Calculated properties

Si<sub>6</sub>C<sub>8</sub>N<sub>3</sub>F<sub>15</sub> (P3) | DFT (PBEsol) | unit-cell volume (64 atoms): 917.8 Å³
TaSiGe (P4/nmm) | DFT (PBEsol) | unit-cell volume: 95.24 Å³ | number of atoms in the cell: 6
Ti<sub>2</sub>Sn<sub>3</sub> (Cmce) | DFT (r2SCAN) | unit-cell volume: 837.6 Å³ | number of formula units Z: 8
Y<sub>4</sub>SeTe<sub>2</sub> (R-3m) | SG4 | unit-cell volume (hexagonal axes, 21 atoms): 581.5 Å³
LaAuGaAl2 (Imm2) | MACE-MPA-0 (machine-learned potential) | unit-cell volume: 209.7 Å³ | number of formula units Z: 2
Cs2TeBrF6 (Fm-3m) | optB88-vdW | unit-cell volume: 983.1 Å³ | number of atoms in the cell: 40
WInO<sub>4</sub> (C2/m) | PET-OMat-S (machine-learned potential) (remark: doubtful: it relaxed to a cell whose proportions differ from the given one's by over 8%) | unit-cell volume (Z = 4): 304.4 Å³
Na4MgGe2Se6 (C2) | DFT (r2SCAN) | unit-cell volume: 628.4 Å³ | number of formula units Z: 2 | volume per atom: 24.17 Å³
CsPbBr<sub>3</sub> (Amm2) | DFT-LDA | unit-cell volume (Z = 4): 738.6 Å³ | volume per atom: 36.93 Å³
InGa<sub>2</sub>As<sub>3</sub> (P3m1) | DFT-LDA | unit-cell volume (6 atoms): 144.1 Å³
Ag3Sb (Pmmn) | MACE-MPA-0 (machine-learned potential) | unit-cell volume: 160.6 Å³ | number of formula units Z: 2 | volume per atom: 20.08 Å³
InB3N2As2 (R3m) | DFT (PBEsol) | unit-cell volume (hexagonal axes): 294.0 Å³ | number of formula units Z: 3
Na3PO4 (Pmn21) | DFT (PBEsol) | unit-cell volume: 219.2 Å³ | number of atoms in the cell: 16
Ba<sub>3</sub>(O<sub>2</sub>)<sub>4</sub> (I4/mmm) | DFT (r2SCAN) | unit-cell volume: 398.9 Å³ | number of formula units Z: 2 | volume per atom: 18.13 Å³
SrGeV<sub>2</sub>O<sub>8</sub> (C2/m) | DFT (r2SCAN) | unit-cell volume (24 atoms): 329.8 Å³
Zr3SeS (Cmcm) | DFT (PBEsol) | unit-cell volume (Z = 4): 396.1 Å³
Rh<sub>4</sub>Ni (Immm) | DFT (PBEsol) | unit-cell volume (Z = 2): 129.5 Å³
W<sub>2</sub>CoPt<sub>9</sub> (P4/mmm) | EAM (force field) | unit-cell volume: 182.5 Å³ | number of formula units Z: 1
NaBaHfBiO6 (F-43m) | DFT (PBE) | unit-cell volume: 585.3 Å³ | number of atoms in the cell: 40
GaAl<sub>4</sub>As<sub>3</sub>Sb<sub>2</sub> (I-4m2) | hybrid DFT (HSE06) | unit-cell volume (20 atoms): 508.0 Å³
CaLa<sub>2</sub>RhO<sub>6</sub> (R-3) | PET-OMat-S (machine-learned potential) | unit-cell volume (hexagonal axes, 30 atoms): 420.0 Å³ | volume per atom: 14.00 Å³
Si<sub>3</sub>Ge<sub>3</sub>N<sub>8</sub> (R-3m) | PET-MAD-S 1.6 (machine-learned potential) | unit-cell volume (hexagonal axes): 379.4 Å³ | number of formula units Z: 3
LaCu<sub>2</sub>SnSb (P4/nmm) | MACE-MPA-0 (machine-learned potential) | unit-cell volume: 218.8 Å³ | number of atoms in the cell: 10
ZrNF (P2<sub>1</sub>/m) | optB86b-vdW | unit-cell volume (Z = 2): 76.38 Å³ | volume per atom: 12.73 Å³
As<sub>2</sub>O<sub>2</sub>S (P2<sub>1</sub>/c) | r2SCAN+rVV10 | unit-cell volume: 367.8 Å³ | number of atoms in the cell: 20
CuAu<sub>2</sub>Sn<sub>4</sub> (C2/m) | DFT (r2SCAN) | unit-cell volume: 317.7 Å³ | number of atoms in the cell: 14 | volume per atom: 22.69 Å³
C3Si7 (I-4m2) | GFN1-xTB (tight binding) | unit-cell volume: 312.8 Å³ | number of formula units Z: 2 | volume per atom: 15.64 Å³
PdTi<sub>39</sub>N<sub>40</sub> (Cm) | DFT (r2SCAN) | unit-cell volume: 1526 Å³ | number of formula units Z: 2
SnGe2SiO8 (Cmm2) | DFT (r2SCAN) | unit-cell volume: 229.7 Å³ | number of atoms in the cell: 24
SrIrCuZn (R3m) | DFT (r2SCAN) | unit-cell volume (hexagonal axes, Z = 3): 254.7 Å³
Ga<sub>2</sub>C (P6<sub>3</sub>/mmc) | PBEsol+D3(BJ) | unit-cell volume (Z = 2): 81.51 Å³
Ti<sub>2</sub>TaNbSi<sub>8</sub> (Pm) | PET-MAD-S 1.6 (machine-learned potential) | unit-cell volume: 172.5 Å³ | number of formula units Z: 1